Calculated properties

Calculations on LaMgPd₄Al₂ (R-3m, #166) with DFT (r2SCAN) yield an elastic constant C11 of 169 GPa, an elastic constant C12 of 96.1 GPa, an elastic constant C13 of 73.6 GPa, an elastic constant C33 of 146 GPa, an elastic constant C44 of 27.9 GPa and an elastic constant C14 of -5.5 GPa.

Calculations on Ta₃W (Cm, #8) with DFT (r2SCAN) yield an elastic constant C44 of 66.7 GPa, an elastic constant C55 of 65.8 GPa, an elastic constant C66 of 69.7 GPa, an elastic constant C15 of 0.2 GPa, an elastic constant C25 of 0.8 GPa and an elastic constant C35 of 0.2 GPa.

With DFT (r2SCAN), we obtain for La₂WC₂ (P4₂/mnm, #136) an elastic constant C11 of 239 GPa, an elastic constant C12 of 67.8 GPa, an elastic constant C13 of 79.9 GPa, an elastic constant C33 of 173 GPa, an elastic constant C44 of 53.1 GPa and an elastic constant C66 of 75.9 GPa.

Calculations on Tl₂Mn(H₂P₂O₇)₂·2H₂O (P-1, #2) with r2SCAN+U yield an elastic constant C11 of 59.8 GPa, an elastic constant C12 of 8.5 GPa, an elastic constant C13 of 8.7 GPa, an elastic constant C22 of 46.2 GPa, an elastic constant C23 of 15.7 GPa and an elastic constant C33 of 49.2 GPa.